DFT results

r2SCAN+rVV10 gives Ag2ZnAlSe4 in I-4 a ΔE_hull of 71 meV atom⁻¹, a cohesive energy E_c of 3.34 eV atom⁻¹, a DOS at E_F of 0.76 per eV per atom, a Sommerfeld constant without mass enhancement of 14.40 mJ/(mol K²) and a density ρ of 5.38 g/cm³. r2SCAN+rVV10 predicts that non-crystalline Zn0.54Sn0.46O1.46 (remark: a learned potential made the glass) has a vibrational contribution to the entropy at 300 K of 2.57 k_B per atom and a zero-point energy (ZPE) of 63.5 meV atom⁻¹.